Crystal; Space group; Theory; net magnetic moment [μB per formula unit]
Mn3V3O8; C2/m; DFT-r2SCAN; 4.00
Li2CuVS4; I-42m; DFT-r2SCAN; 0.00
LuOF (lutetium oxyfluoride); P4/nmm; rev-vdW-DF2; 0.00
Ca2Sb2O7; P21; DFT-r2SCAN; 0.00